Calculated properties

* Mo5Al2 (R-3m): GGA-PBEsol unit cell volume (hexagonal axes, Z = 3) 318.8 Å³, volume per atom 15.18 Å³
* Hf4GaO8 (F-43m): GGA-PBEsol unit cell volume 770.2 Å³, number of atoms in the cell 52
* zinc orthosilicate (I-42m): LDA unit cell volume (Z = 2) 165.2 Å³
* Cu2SnS2Se (Imm2): GGA-PBEsol volume of the conventional unit cell 246.1 Å³, number of formula units Z 2, volume per atom 20.51 Å³
* AuP (Imma): HSE cell volume 198.4 Å³, number of formula units Z 4
* Zn5S2Se2Te (I-4m2): PET-OMat-S (machine-learned potential) unit-cell volume 466.0 Å³, number of atoms in the cell 20, volume per atom 23.30 Å³
* InAl2GaPAs3 (Pm): MS2 cell volume 187.9 Å³, number of formula units Z 1, volume per atom 23.48 Å³
* CdSbSe2I (C2/m): HSE unit-cell volume 594.0 Å³, number of formula units Z 4
* Sn9Te10 (P4/mmm): r2SCAN+rVV10 cell volume (Z = 2) 1222 Å³, volume per atom 32.15 Å³
* BaLi2S2 (P-3m1): PET-OMAD-S+D3(BJ) (machine-learned potential) cell volume 105.0 Å³, number of atoms in the cell 5, volume per atom 21.01 Å³
* Ge5C3 (P-43m): PET-OMat-S (machine-learned potential) unit cell volume (Z = 1) 117.7 Å³
* La5Sn2Ge (Pbam): GGA-PBEsol unit-cell volume (Z = 2) 505.9 Å³
* Ca2Ge2PAs3 (C2): PET-OMAD-S (machine-learned potential) cell volume V 390.5 Å³, number of atoms in the cell 16
* CaCrO4 (I41/amd): RPBE volume of the conventional unit cell 352.9 Å³, number of formula units Z 4
* PtAu5Cu6 (Immm): PET-OMat-S (machine-learned potential) conventional cell volume (24 atoms) 351.8 Å³
* Bi2Sb4Se6Te3 (C2/m): PBE+D3(BJ) volume of the conventional unit cell (30 atoms) 857.8 Å³
* copper monoxide (P42/mmc): r²SCAN volume of the conventional unit cell (4 atoms) 42.94 Å³
* Zr3Ru4Ga (R-3m): r²SCAN unit cell volume (hexagonal axes) 391.9 Å³, number of atoms in the cell 24, volume per atom 16.33 Å³
* MgHg3S4 (P3m1): vdW-DF-cx unit-cell volume (8 atoms) 198.6 Å³
* CsKNaSb (P-3m1): GGA-PBE volume of the unit cell (8 atoms) 345.1 Å³
* PAt3 (R-3): HSE06+D3(BJ) cell volume V (hexagonal axes, Z = 6) 883.5 Å³
* MnFe2PdCo2 (P4mm): SevenNet-l3i5 (machine-learned potential) unit-cell volume (6 atoms) 73.25 Å³
* SiGe4C3 (I-42m): rSCAN unit-cell volume 225.0 Å³, number of formula units Z 2
* B2 MgTl: PET-OMAD-S (machine-learned potential) volume of the unit cell (2 atoms) 47.06 Å³
* Mg2ZnP2 (P2/m): r²SCAN unit cell volume (10 atoms) 183.1 Å³
* gamma′-trinickel aluminide (Pm-3m): LDA volume of the conventional unit cell 42.18 Å³, number of atoms in the cell 4
* BAlPSb (R3m): GGA-PBEsol volume of the conventional unit cell (hexagonal axes, 12 atoms) 231.7 Å³, volume per atom 19.31 Å³
* ZrNi3Be2 (Cmmm): LDA unit-cell volume (Z = 2) 132.7 Å³
* LiMn2O4 (Imma): r2SCAN+U+rVV10 unit cell volume (28 atoms) 279.2 Å³
* zinc-blende mercury(II) sulfide: AM05 cell volume V (8 atoms) 207.8 Å³
* AgAu5 (P-1): r²SCAN cell volume V 104.9 Å³, number of atoms in the cell 6, volume per atom 17.48 Å³
* YWN3 (R3c): r²SCAN unit cell volume (hexagonal axes, 30 atoms) 366.9 Å³